Calculated properties

crystal, space group, functional, longitudinal elastic constant supplied to AMSET [GPa]
CuAu3Ga3AlTe8, P-4, strained cells' stresses (r2SCAN+rVV10), 87